Calculated properties

amorphous Hf66Ta21Si13 oxide by r²SCAN+rVV10 (remark: a learned potential made the glass) => Cahill-Watson-Pohl minimum thermal conductivity at T = 300 K 0.85 W m-1 K-1, Cahill-Pohl lower limit to the thermal conductivity at high T 0.93 W m-1 K-1, longitudinal speed of sound 4.52 km/s, shear wave speed 2.38 km/s
BiCl<sub>2</sub>F (Immm, No. 71) by r²SCAN+rVV10 => electric field gradient V<sub>zz</sub> at Bi 22.2 ×10²¹ V/m², asymmetry parameter of the electric field gradient at Bi 0.63, unsigned quadrupole coupling constant (QCC) of Bi 227 MHz, frequency of the uppermost Bi NQR line 36.5 MHz, electric field gradient V<sub>zz</sub> at Cl -9.37 ×10²¹ V/m², asymmetry parameter of the electric field gradient at Cl 0.44
OsSbTe (P21/c) by r2SCAN => highest polar LO phonon frequency 249 cm^-1
HfSn<sub>2</sub>F<sub>8</sub> (C2/m, No. 12), valence-band holes by HSE06 + SOC => maximum PF/τ at 300 K 6.9 ×10¹⁰ W/(m K² s), maximum PF/τ at 600 K 18 ×10¹⁰ W/(m K² s), maximum PF/τ at 900 K 23 ×10¹⁰ W/(m K² s)
V<sub>2</sub>RuGe (P2<sub>1</sub>/m, No. 11) by r2SCAN => atomic volume 13.3 Å³ per atom
La<sub>4</sub>PtPS<sub>2</sub> (P2/m, No. 10) by r²SCAN+rVV10 => 450 nm reflectance 25 %, 550 nm reflectance 22 %, 633 nm reflectance 18 %, 650 nm reflectance 20 %
Ta<sub>4</sub>Rh<sub>3</sub>Pd<sub>9</sub> (P-6m2, No. 187) by r2SCAN => Drude plasma energy ħΩ_p 2.54 eV, v<sub>F</sub>,rms 3.77 ×10⁵ m/s, ρλ 34.1 ×10⁻¹⁶ Ω m², lowest plasma frequency ω<sub>p</sub> 2.16 eV, ħω_p (max) 2.71 eV, resistivity–mean free path product along the best axis 29.9 ×10⁻¹⁶ Ω m²
Ba2CaCu2HgO6 (P4/mmm), (104) surface by r2SCAN => specific surface energy 0.89 J/m^2
Co<sub>3</sub>Cu<sub>7</sub> (Cm, No. 8), fixed Rh<sub>3</sub>Cu<sub>7</sub> cell by HSE06 => net magnetization 0.62 Bohr magnetons per atom
Ca4Cu2Ag5 (P2/m) by r2SCAN => electronic density of states at the Fermi level N(E<sub>F</sub>) 0.34 per eV per atom
LiY<sub>2</sub>TaO<sub>6</sub> (R3, No. 146) by r2SCAN => average QTAIM charge of Li 0.91 e, average QTAIM charge of Y 2.25 e, average QTAIM charge of Ta 2.95 e, average QTAIM charge of O -1.39 e
Sc4AsPSe2 (P2/m) by r2SCAN => formation energy from the elements -1.80 eV per atom